Calculations on Ag2ZnF4 (Pbam) with DFT-r2SCAN yield a K0 of 69 GPa.